Calculated properties

At the DFT (r2SCAN) level, Al₅Fe₆Ti in #12 shows a plasma frequency of 1.85 eV, a rms Fermi velocity of 1.68 ×10⁵ m/s, a resistivity times mean free path of 27.6 ×10⁻¹⁶ Ω m², a lowest plasma frequency of 1.61 eV, a highest plasma frequency of 1.97 eV and a resistivity times mean free path along best axis of 22.4 ×10⁻¹⁶ Ω m².
According to r2SCAN, of the electrons alone, at long wavelengths, Al₁₆ScN₁₇ in #36 has a birefringence of 0.047 and a refractive index of 2.087.